DFT results

Formula  Symmetry  System  Theory  Remark  Surface formation energy [J/m^2]
B5P5H20F4  P1  (111) surface  DFT-r2SCAN  may be polar  0.38
AlPtSi  F-43m  (110) surface, terminated by AlPtSi over AlPtSi  DFT-r2SCAN  -  1.53
NaAsTe2  I41md  (100) surface  DFT-r2SCAN  may be polar  0.32
Al5CoIr4  P4/mmm  (110) surface, 8.4 Å thick film  HSE12s  doubtful: it includes the strain energy of another functional's geometry  2.23
NaAuGe2Cl6  Pa-3  (100) surface  DFT-r2SCAN  -  0.08
Sc8O7N  Fm-3m  (100) surface  DFT-r2SCAN  -  1.25
CoSc6Te2  P-62m  (10-10) surface  DFT-r2SCAN  -  0.75
AlCaSiN3  P2_1  (100) surface, 4.9 Å thick film  DFT-PBEsol  -  1.52
VUCsO6  P2_1/c  (021) surface, terminated by half a plane of O over Cs  DFT-r2SCAN  -  0.59
InNi8Tl7Na8F48  P312  (0001) surface  DFT-r2SCAN  may be polar  0.48
RuPdAs  F-43m  (110) surface, 10.1 Å film  DFT-HSE06  doubtful: it includes the strain energy of another functional's geometry  1.46
NiSc  Pm-3m  (110) surface, 4.4 Å thick film  DFT-r2SCAN  -  1.35
Al2PdPt2Zr3Mg  Amm2  (010) surface, 12.4 Å thick film  r²SCAN+SOC  -  2.15
Sr6Ca2YO9  P-3m1  (0001) surface  r²SCAN+rVV10  -  0.82
TaYC2  R-3m  (10-14) surface  DFT-r2SCAN  -  1.31
TiSiC2  P3m1  (11-20) surface, 6.5 Å thick film  MACE-MPA-0+D3(BJ) (machine-learned potential)  -  2.41
HfZrCoSi2  C2/m  (010) surface, 3.8 Å film  r²SCAN+rVV10  -  2.73
Ti12La2Ba9O36  P3m1  (02-21) surface  DFT-r2SCAN  -  0.97
Cd3Te2S  P3m1  (01-14) surface  r²SCAN+rVV10  -  0.37
TbAuGe  P63mc  (10-10) surface, ending in half a plane of Tb over AuGe  DFT-r2SCAN  -  1.50
Al2Zr5C3  R-3m  (01-12) surface  DFT-r2SCAN  -  1.80
Rh2SrP2  I4/mmm  (001) surface, terminated by half a plane of Sr over P  DFT-r2SCAN  -  0.77
HfSe  I4_1md  (100) surface, 7.0 Å thick film  DFT-r2SCAN  -  1.38
Ir8Ni8Sc6Si7  Fm-3m  (111) surface, treated as non-magnetic  DFT-r2SCAN  -  1.92